Calculated properties

crystal & symmetry & method & intrinsic electrical conductivity in the a direction divided by the relaxation time at room temperature [×10¹⁸ per Ω m s] & intrinsic electrical conductivity in the a direction divided by the relaxation time at 600 K [×10¹⁸ per Ω m s] & intrinsic electrical conductivity in the a direction divided by the relaxation time at 900 K [×10¹⁸ per Ω m s] & σ$_c$/τ (undoped, 300 K) [×10¹⁸ per Ω m s] & σ$_c$/τ (undoped, 600 K) [×10¹⁸ per Ω m s] & σ$_c$/τ (undoped, 900 K) [×10¹⁸ per Ω m s] \\
\hline
potassium molybdenum sulfide (KMo$_3$S$_3$) & P6$_3$/m & HSE06+SOC & 0.044 & 0.047 & 0.052 & 210 & 250 & 260 \\